Simulation summary

compound, space group, theory, mean interband ε2 from 800 to 2500 nm
tetragonal MgTiIrIn, "P4mm, tetragonal", r2SCAN, 38
monoclinic Ba₂InGa₂Sb₄, "C2/m, monoclinic", r2SCAN+rVV10, 20
YRhGa3Ge, I4mm, r2SCAN, 39
tetragonal Ta₃PdAg, "I4mm, tetragonal", r2SCAN, 38
Ti6C5O, C2/m, r2SCAN, 13
monoclinic La₆Os₂PtBr₃, "C2/m, monoclinic", r2SCAN+rVV10, 12
tetragonal ordered CaGa₃.₅Al₀.₅, "P4̄m2, tetragonal", r2SCAN, 19
hexagonal BaGeSb, "P6̄m2, hexagonal", r2SCAN+rVV10, 12
tetragonal MnPd₃, "I4/mmm, tetragonal", r2SCAN, 40
tetragonal ZrZn₂Ga, "P4/mmm, tetragonal", r2SCAN, 19
hexagonal Hf₂Fe₃Ir, "P6₃/mmc, hexagonal", r2SCAN, 52
orthorhombic Ti₂AuB₂, "Cmmm, orthorhombic", r2SCAN, 25
orthorhombic TiNbAs, "Pmmn, orthorhombic", r2SCAN, 46
tetragonal YTi₂Ga₄, "I4/mmm, tetragonal", r2SCAN, 32
tetragonal Rh₄Ir₄Pt₅, "I4/m, tetragonal", r2SCAN, 96
Cr3Mn, P4/mmm, r2SCAN, 22
tetragonal Mg₂NbIn₄, "I4/mmm, tetragonal", r2SCAN, 24
Y4PS2, C2/m, r2SCAN, 22
Nb2CSb2, R-3m, r2SCAN+rVV10, 30
monoclinic CoPd₂Se₆, "C2/m, monoclinic", r2SCAN+rVV10, 22
orthorhombic Pd₆Cu₂Al, "Fmmm, orthorhombic", r2SCAN, 28
hexagonal Ni₂Zn₃In, "P6/mmm, hexagonal", r2SCAN, 15
tetragonal Tb₂MgGe₂, "P4/mbm, tetragonal", r2SCAN, 16
Sc3AuGe3, C2/m, r2SCAN, 33